DFT results

Calculations on Ba2LaSr3Te6 in C2/m with r²SCAN+rVV10 (remark: metallic, and in good metals electrons carry most of the heat) yield a ratio of bulk to shear moduli (K/G) of 1.72, a longitudinal wave velocity of 3.61 km/s, a transverse sound velocity of 2.06 km/s, a Debye velocity of 2.29 km/s, a θD of 203 K and a minimum lattice contribution to the thermal conductivity of 0.38 W m-1 K-1. Calculations on Y3AuS6 in P-1 with r²SCAN yield a ratio of bulk to shear moduli (K/G) of 2.55, a longitudinal wave velocity of 4.83 km/s, a transverse sound velocity of 2.45 km/s, a Debye velocity of 2.74 km/s, a θD of 287 K and a minimum lattice contribution to the thermal conductivity of 0.67 W m-1 K-1. With r²SCAN+U, we obtain for B2CrO6Sc in R-3 a ratio of bulk to shear moduli (K/G) of 1.93, a longitudinal wave velocity of 9.27 km/s, a transverse sound velocity of 5.14 km/s, a Debye velocity of 5.72 km/s, a θD of 809 K and a minimum lattice contribution to the thermal conductivity of 2.5 W m-1 K-1. Calculations on CdZnO2 in P21 with r²SCAN yield a ratio of bulk to shear moduli (K/G) of 3.89, a longitudinal wave velocity of 4.20 km/s, a transverse sound velocity of 1.84 km/s, a Debye velocity of 2.08 km/s, a θD of 266 K and a minimum lattice contribution to the thermal conductivity of 0.81 W m-1 K-1. Calculations on Ti6FeSb2 in P-62m with r²SCAN (remark: metallic, and in good metals electrons carry most of the heat) yield a ratio of bulk to shear moduli (K/G) of 2.17, a longitudinal wave velocity of 5.66 km/s, a transverse sound velocity of 3.02 km/s, a Debye velocity of 3.38 km/s, a θD of 388 K and a minimum lattice contribution to the thermal conductivity of 0.97 W m-1 K-1. Calculations on Nb2SbV in Ama2 with r²SCAN (remark: metallic, and in good metals electrons carry most of the heat) yield a ratio of bulk to shear moduli (K/G) of 1.98, a longitudinal wave velocity of 5.72 km/s, a transverse sound velocity of 3.14 km/s, a Debye velocity of 3.50 km/s, a θD of 403 K and a minimum lattice contribution to the thermal conductivity of 1.0 W m-1 K-1. Calculations on Ge5Mn6SbZr in P-6m2 with r²SCAN (remark: metallic, and in good metals electrons carry most of the heat) yield a ratio of bulk to shear moduli (K/G) of 1.48, a longitudinal wave velocity of 5.51 km/s, a transverse sound velocity of 3.28 km/s, a Debye velocity of 3.63 km/s, a θD of 441 K and a minimum lattice contribution to the thermal conductivity of 1.1 W m-1 K-1. With r²SCAN, we obtain for Zn3Al2Se6 in R3 a ratio of bulk to shear moduli (K/G) of 1.78, a longitudinal wave velocity of 4.21 km/s, a transverse sound velocity of 2.39 km/s, a Debye velocity of 2.65 km/s, a θD of 274 K and a minimum lattice contribution to the thermal conductivity of 0.60 W m-1 K-1. With r²SCAN, we obtain for B4CrPr in Pbam (remark: metallic, and in good metals electrons carry most of the heat) a ratio of bulk to shear moduli (K/G) of 1.04, a longitudinal wave velocity of 8.38 km/s, a transverse sound velocity of 5.44 km/s, a Debye velocity of 5.97 km/s, a θD of 806 K and a minimum lattice contribution to the thermal conductivity of 2.2 W m-1 K-1. Calculations on BO8P2RbZn in P-1 with r²SCAN yield a ratio of bulk to shear moduli (K/G) of 1.88, a longitudinal wave velocity of 4.26 km/s, a transverse sound velocity of 2.38 km/s, a Debye velocity of 2.64 km/s, a θD of 330 K and a minimum lattice contribution to the thermal conductivity of 0.88 W m-1 K-1. With r²SCAN, we obtain for YbTaO4 (ytterbium orthotantalate) in C2/c a ratio of bulk to shear moduli (K/G) of 2.15, a longitudinal wave velocity of 5.30 km/s, a transverse sound velocity of 2.84 km/s, a Debye velocity of 3.17 km/s, a θD of 414 K and a minimum lattice contribution to the thermal conductivity of 1.2 W m-1 K-1. Calculations on PtGeS3 in C2/m with r²SCAN+rVV10 yield a ratio of bulk to shear moduli (K/G) of 2.06, a longitudinal wave velocity of 3.03 km/s, a transverse sound velocity of 1.64 km/s, a Debye velocity of 1.83 km/s, a θD of 196 K and a minimum lattice contribution to the thermal conductivity of 0.45 W m-1 K-1.